First-principles data

crystal, symmetry, method, remark, result
monoclinic TaScS₄, "P2/m, No. 10", HSE06+SOC, -, undoped Seebeck coefficient at 600 K in the density-of-states scattering model -138 uV/K; undoped Seebeck coefficient at 900 K in the density-of-states scattering model -113 uV/K
orthorhombic Ca₄PNSe, "Cmcm, No. 63", r²SCAN+SOC, -, undoped Seebeck coefficient at 600 K in the density-of-states scattering model -626 uV/K; undoped Seebeck coefficient at 900 K in the density-of-states scattering model -474 uV/K
ZnCo2Se4, Fd-3m, r²SCAN+SOC, "The undoped crystal's own electrons and holes change the coefficient by 10 μV/K or more up to 10¹⁸ per cm³ at 300 K, up to 10²⁰ at 600 K and up to 10²⁰ at 900 K, and the second set's often at heavier doping and lower temperature too. Those values, of which some even have their sign reversed, hang on the gap, and on giving electrons and holes the same relaxation time. r2SCAN usually makes a gap too narrow. HSE06 gives these bands a gap of 0.91 eV", undoped Seebeck coefficient at 300 K in the density-of-states scattering model -221 uV/K; undoped Seebeck coefficient at 600 K in the density-of-states scattering model -44 uV/K; undoped Seebeck coefficient at 900 K in the density-of-states scattering model -9 uV/K
half-Heusler BiRhHf, -, r²SCAN+SOC, "The undoped crystal's own electrons and holes change the coefficient by 10 μV/K or more up to 10¹⁸ per cm³ at 600 K and up to 10¹⁹ at 900 K, and the second set's often at heavier doping and lower temperature too. Those values hang on the gap, and on giving electrons and holes the same relaxation time. HSE06 gives these bands a gap of 0.76 eV", undoped Seebeck coefficient at 300 K in the density-of-states scattering model -872 uV/K; undoped Seebeck coefficient at 600 K in the density-of-states scattering model -433 uV/K; undoped Seebeck coefficient at 900 K in the density-of-states scattering model -283 uV/K
tetragonal GaMg₂CuSe₄, "I4̄2m, No. 121", r²SCAN+SOC, -, undoped Seebeck coefficient at 900 K in the density-of-states scattering model -729 uV/K
rhombohedral SmNaSe₂, "R3̄m, No. 166", r²SCAN+SOC, -, undoped Seebeck coefficient at 900 K in the density-of-states scattering model -608 uV/K
tetragonal ZnAgAsO₄, "I4̄, No. 82", r²SCAN+SOC, -, undoped Seebeck coefficient at 900 K in the density-of-states scattering model -774 uV/K
hexagonal SnZnSr, "P6₃/mmc, No. 194", r²SCAN+SOC, "The undoped crystal's own electrons and holes change the coefficient by 10 μV/K or more up to 10²⁰ per cm³ at 300 K, up to 10²⁰ at 600 K and up to 10²⁰ at 900 K, and the second set's often at heavier doping and lower temperature too. Those values, of which some even have their sign reversed, hang on the overlap, and on giving electrons and holes the same relaxation time. r2SCAN can close a real gap. HSE06 gives these bands no gap", undoped Seebeck coefficient at 300 K in the density-of-states scattering model 106 uV/K; undoped Seebeck coefficient at 600 K in the density-of-states scattering model 83 uV/K; undoped Seebeck coefficient at 900 K in the density-of-states scattering model 64 uV/K
monoclinic Ga₂CaBa₂As₄, "C2/m, No. 12", HSE06+SOC, -, undoped Seebeck coefficient at 300 K in the density-of-states scattering model -811 uV/K; undoped Seebeck coefficient at 600 K in the density-of-states scattering model -414 uV/K; undoped Seebeck coefficient at 900 K in the density-of-states scattering model -296 uV/K
rhombohedral SnAg₄P₁₀, "R3m, No. 160", r²SCAN+SOC, "The undoped crystal's own electrons and holes change the coefficient by 10 μV/K or more up to 10²⁰ per cm³ at 300 K, up to 10²⁰ at 600 K and up to 10²⁰ at 900 K, and the second set's often at heavier doping and lower temperature too. Those values, of which some even have their sign reversed, hang on the overlap, and on giving electrons and holes the same relaxation time. r2SCAN can close a real gap. HSE06 gives these bands no gap", undoped Seebeck coefficient at 300 K in the density-of-states scattering model -26 uV/K; undoped Seebeck coefficient at 600 K in the density-of-states scattering model -50 uV/K; undoped Seebeck coefficient at 900 K in the density-of-states scattering model -51 uV/K
orthorhombic CuLa₄LiO₈, "Cmmm, No. 65", r²SCAN+SOC, "The undoped crystal's own electrons and holes change the coefficient by 10 μV/K or more up to 10¹⁹ per cm³ at 900 K, and the second set's often at heavier doping and lower temperature too. Those values hang on the gap, and on giving electrons and holes the same relaxation time. r2SCAN usually makes a gap too narrow. HSE06 gives these bands a gap of 2.64 eV", undoped Seebeck coefficient at 600 K in the density-of-states scattering model -147 uV/K; undoped Seebeck coefficient at 900 K in the density-of-states scattering model -232 uV/K
Nb2Ir2InSb, I-42d, r²SCAN+SOC, "The undoped crystal's own electrons and holes change the coefficient by 10 μV/K or more up to 10¹⁸ per cm³ at 600 K and up to 10¹⁹ at 900 K, and the second set's often at heavier doping and lower temperature too. Those values, of which some even have their sign reversed, hang on the gap, and on giving electrons and holes the same relaxation time. HSE06 gives these bands a gap of 1.00 eV", undoped Seebeck coefficient at 300 K in the density-of-states scattering model -340 uV/K; undoped Seebeck coefficient at 600 K in the density-of-states scattering model -129 uV/K; undoped Seebeck coefficient at 900 K in the density-of-states scattering model -132 uV/K